[DFT-LDA] AlIn5N6 (R3, #146): formation enthalpy = -0.44 eV per atom
[hybrid DFT (HSE06)] BaLa2PbO6 (R-3, #148): formation enthalpy = -2.56 eV per atom
[MS-B86bl] Ti3Co2Ga (P4/mmm, #123): formation enthalpy = -0.41 eV per atom
[SOGGA] KBaSrLa3Ca6 (I4mm, #107): formation enthalpy = 0.14 eV per atom
[DFT (r2SCAN)] Sr3Zn2In2Ge4 (P-3m1): formation enthalpy = -0.53 eV per atom
[DFT (r2SCAN)] Y3NiGa2Al3 (P-62m, #189): formation enthalpy = -0.74 eV per atom
[DFT (r2SCAN)] Ni3PdSe2 (Pmma): formation enthalpy = -0.04 eV per atom
[DFT (r2SCAN)] La3Pd8Zn (R3m, #160): formation enthalpy = -0.75 eV per atom
[DFT (r2SCAN)] ZrFe4Ag (F-43m): formation enthalpy = 0.00 eV per atom
[DFT (r2SCAN)] Ta2RhAu (P4/mmm, #123): formation enthalpy = -0.27 eV per atom
[PBE0] NaAlGe (P4/nmm, #129): formation enthalpy = -0.23 eV per atom
[r2SCAN+rVV10] Co3IrGe3Sb6Se3 (R-3): formation enthalpy = -0.24 eV per atom
[PET-OMATPES (a learned potential that was trained on r2SCAN), at its own relaxed structure and not DFT's] wadeite-type K2Si4O9: formation enthalpy = -2.86 eV per atom [expt.: K2Si4O9 (β): formation enthalpy -4330.4 kJ/mol (298 K)]
[hybrid DFT (HSE06)] Al5As3Se3 (Pmm2, #25): formation enthalpy = -0.78 eV per atom
[MACE-MPA-0 (machine-learned potential)] CaH4O2Br2 (C2/m) (remark: doubtful): formation enthalpy = -1.58 eV per atom
[PET-MAD-S 1.6 (machine-learned potential)] ZrRhPtAu (Pmmm): formation enthalpy = -0.81 eV per atom
[DFT (r2SCAN)] La6Co2Al (Immm, #71): formation enthalpy = -0.12 eV per atom
[r2SCAN+rVV10] ZrS2Br12 (R-3m, #166): formation enthalpy = -0.54 eV per atom
[DFT (r2SCAN)] CaPt2Ge2 (P4/nmm, #129): formation enthalpy = -0.83 eV per atom
[DFT-LDA] InPS (P21/m, #11): formation enthalpy = -0.36 eV per atom
[DFT (r2SCAN)] SrCeZn4 (Imm2, #44): formation enthalpy = -0.29 eV per atom
[hybrid DFT (HSE06)] Cs3LuH6 (P-1, #2): formation enthalpy = -0.33 eV per atom
[DFT (r2SCAN)] Fe7B2 (Cmmm, #65): formation enthalpy = -0.15 eV per atom
[DFT (r2SCAN)] AlSi6 (Pmm2), no spin: formation enthalpy = 0.04 eV per atom
[DFT (r2SCAN)] β-RuP4: formation enthalpy = -0.53 eV per atom
[r2SCAN+rVV10] Cs2PdCl4 (P4/mmm, #123): formation enthalpy = -1.69 eV per atom
[r2SCAN+rVV10] C14H26CdN2O14S2 (P-1): formation enthalpy = -0.61 eV per atom
[DFT-LDA] Pd2SnSb (Amm2, #38) (remark: doubtful: it includes the strain energy of another functional's geometry): formation enthalpy = -0.42 eV per atom
[DFT-LDA] GeSi2 (C2/m) (remark: doubtful: it includes the strain energy of another functional's geometry): formation enthalpy = 0.01 eV per atom
[r2SCAN+rVV10] CuGaP (P3, #143): formation enthalpy = -0.26 eV per atom
[DFT (r2SCAN)] Pd8As2P (C2/m, #12): formation enthalpy = -0.40 eV per atom
[r2SCAN+rVV10] beta-HgCrO4: formation enthalpy = -1.35 eV per atom